Computed values

Calculations on the 2D heterostructure ZrSeS/GeSe with r²SCAN+rVV10 (remark: unreliable, as it has next to no gap) yield an interfacial binding energy (E$_b$) of 17.40 meV/Å^2, an interlayer distance of 3.206 Å and an interface dipole of 0.235 eV.

Calculations on GaSe on MoSeS with r²SCAN+rVV10 yield an interfacial binding energy (E$_b$) of 14.53 meV/Å^2, an interlayer distance of 3.543 Å and an interface dipole of -0.08 eV.

Calculations on the 2D heterostructure WSSe/Mo$_x$W$_{1-x}$S$_2$ (x = 0.5) with r²SCAN+rVV10 yield an interfacial binding energy (E$_b$) of 18.04 meV/Å^2, an interlayer distance of 3.47 Å and an interface dipole of -0.075 eV.

With r²SCAN+rVV10, we obtain for the 2D heterostructure MoSeS/MoSSe an interfacial binding energy (E$_b$) of 17.59 meV/Å^2, an interlayer distance of 3.489 Å and an interface dipole of 0.071 eV.

With r²SCAN+rVV10, we obtain for the 2D heterostructure BiITe/In2Se3-oct an interfacial binding energy (E$_b$) of 12.36 meV/Å^2, an interlayer distance of 3.54 Å and an interface dipole of -0.154 eV.

With r²SCAN+rVV10, we obtain for the 2D heterostructure PbO/HgI$_2$ an interfacial binding energy (E$_b$) of 8.57 meV/Å^2, an interlayer distance of 3.73 Å and an interface dipole of -0.235 eV.

With r²SCAN+rVV10, we obtain for the 2D heterostructure BN/Bi$_2$Se$_3$ an interfacial binding energy (E$_b$) of 14.3 meV/Å^2, an interlayer distance of 3.43 Å and an interface dipole of -0.159 eV.

Calculations on LaOI on HgI2 with r²SCAN+rVV10 yield an interfacial binding energy (E$_b$) of 8.18 meV/Å^2, an interlayer distance of 3.78 Å and an interface dipole of -0.0399 eV.

Calculations on the 2D heterostructure GaTe/HfNCl with r²SCAN+rVV10 yield an interfacial binding energy (E$_b$) of 11.85 meV/Å^2, an interlayer distance of 3.643 Å and an interface dipole of 0.091 eV.

With r²SCAN+rVV10, we obtain for the 2D heterostructure WSSe/PtSe$_2$ an interfacial binding energy (E$_b$) of 16.18 meV/Å^2, an interlayer distance of 3.521 Å and an interface dipole of -0.104 eV.

With r²SCAN+rVV10, we obtain for PtSeS on WSTe (remark: unreliable, as it has next to no gap) an interfacial binding energy (E$_b$) of 16.94 meV/Å^2, an interlayer distance of 3.61 Å and an interface dipole of 0.576 eV.

With r²SCAN+rVV10, we obtain for the 2D heterostructure Ca(OH)$_2$/PtSSe an interfacial binding energy (E$_b$) of 12.6 meV/Å^2, an interlayer distance of 2.41 Å and an interface dipole of -0.222 eV.

With r²SCAN+rVV10, we obtain for PtSe2 on SnS an interfacial binding energy (E$_b$) of 19.63 meV/Å^2, an interlayer distance of 3.257 Å and an interface dipole of 0.264 eV.

Calculations on the 2D heterostructure PdS$_2$/BiTeI with r²SCAN+rVV10 yield an interfacial binding energy (E$_b$) of 12.62 meV/Å^2 and an interlayer distance of 3.392 Å.

With r²SCAN+rVV10, we obtain for the 2D heterostructure PtTeSe/SnS an interfacial binding energy (E$_b$) of 21.90 meV/Å^2, an interlayer distance of 3.14 Å and an interface dipole of 0.479 eV.

Calculations on the 2D heterostructure SbI$_3$/PtSeTe with r²SCAN+rVV10 yield an interfacial binding energy (E$_b$) of 11.5 meV/Å^2, an interlayer distance of 3.81 Å and an interface dipole of 0.000824 eV.

With r²SCAN+rVV10, we obtain for phosphorene on MgPSe3 an interfacial binding energy (E$_b$) of 15.10 meV/Å^2, an interlayer distance of 3.516 Å and an interface dipole of 0.079 eV.

Calculations on the 2D heterostructure Mg(OH)$_2$/SnS$_2$ with r²SCAN+rVV10 (remark: unreliable, as it has next to no gap) yield an interfacial binding energy (E$_b$) of 12.6 meV/Å^2 and an interlayer distance of 2.50 Å.

Calculations on the 2D heterostructure PtSeS/WSi$_2$N$_4$ with r²SCAN+rVV10 yield an interfacial binding energy (E$_b$) of 17.77 meV/Å^2, an interlayer distance of 3.306 Å and an interface dipole of 0.169 eV.